Pt3Ag2CdH2 (space group P4/mmm); DFT-PBEsol; unit cell volume (Z = 1): 102.9 Å³
LuFeO3 (space group P63cm); CHGNet 0.3.0 (machine-learned potential); unit cell volume (Z = 6): 368.7 Å³; volume per atom: 12.29 Å³
Ti2HfNbRu4 (space group P4/mmm); rev-vdW-DF2; unit cell volume (8 atoms): 122.5 Å³
Rb5AlO4 (space group P21/c); DFT (r2SCAN); unit cell volume: 873.6 Å³; number of formula units Z: 4; volume per atom: 21.84 Å³
Au<sub>6</sub>RhZr<sub>2</sub> (space group C2/m); PET-OMAD-S (machine-learned potential); unit cell volume: 310.5 Å³; number of atoms in the cell: 18
ZnHg<sub>2</sub>Cd<sub>3</sub>Te<sub>6</sub> (space group Cm); DFT-PBEsol; unit cell volume: 797.5 Å³; number of formula units Z: 2
BiMn<sub>2</sub>Sr<sub>2</sub>As<sub>3</sub> (space group Imm2); r²SCAN+rVV10; unit cell volume (Z = 2): 392.8 Å³; volume per atom: 24.55 Å³
C<sub>20</sub>H<sub>16</sub>N<sub>4</sub>O<sub>16</sub>Pr<sub>2</sub> (space group P-1); r²SCAN+rVV10; unit cell volume: 576.5 Å³; number of formula units Z: 1; volume per atom: 9.940 Å³
lonsdaleite (C) (space group P63/mmc); Tersoff (force field); unit cell volume (4 atoms): 22.67 Å³
NbMoFeB2 (space group Cmmm); DFT (r2SCAN); unit cell volume (Z = 4): 218.2 Å³
TaZr<sub>2</sub>Co<sub>2</sub>N<sub>5</sub> (space group P-3m1); DFT (r2SCAN); unit cell volume: 129.3 Å³; number of atoms in the cell: 10; volume per atom: 12.93 Å³
CuKSb<sub>2</sub>TeSe<sub>3</sub> (space group Cmcm); r²SCAN+rVV10; unit cell volume (32 atoms): 869.8 Å³; volume per atom: 27.18 Å³
NbTaNa<sub>2</sub>O<sub>4</sub> (space group Pmma); DFT (r2SCAN); unit cell volume: 173.6 Å³; number of formula units Z: 2; volume per atom: 10.85 Å³
Cu<sub>4</sub>OCl<sub>2</sub> (space group I4/mmm); DFT-PBEsol; unit cell volume (14 atoms): 201.0 Å³; volume per atom: 14.36 Å³
AuTi<sub>2</sub> (space group I4/mmm); EAM (force field) (remark: doubtful: it relaxed to a cell whose proportions differ from the given one's by over 8%); unit cell volume: 108.0 Å³; number of atoms in the cell: 6
InSnBi (space group I4mm); DFT-PBEsol; unit cell volume (6 atoms): 165.6 Å³; volume per atom: 27.59 Å³
Pd5Si2 (space group C2/c); DFT (r2SCAN); unit cell volume: 413.0 Å³; number of formula units Z: 4
Al<sub>6</sub>Ti<sub>5</sub> (space group Cmmm); DFT-PBEsol; unit cell volume (22 atoms): 352.6 Å³
SnGe6Si3 (space group Cm); DFT-PBEsol; unit cell volume: 457.9 Å³; number of atoms in the cell: 20
NiCoFe (space group C2/m); MACE-MPA-0 (machine-learned potential); unit cell volume: 135.9 Å³; number of formula units Z: 4
GeSi<sub>4</sub>C<sub>7</sub> (space group Amm2); r²SCAN+rVV10; unit cell volume (24 atoms): 328.1 Å³; volume per atom: 13.67 Å³
Mo<sub>3</sub>WS<sub>8</sub> (space group Pmm2); rev-vdW-DF2; unit cell volume: 215.6 Å³; number of formula units Z: 1; volume per atom: 17.96 Å³
ZnCdGePbAs4 (space group C2); DFT-PBEsol; unit cell volume (16 atoms): 409.9 Å³
Mg<sub>2</sub>GeO<sub>4</sub> (space group I4/mmm); MACE-MPA-0 (machine-learned potential); unit cell volume (Z = 2): 149.1 Å³; volume per atom: 10.65 Å³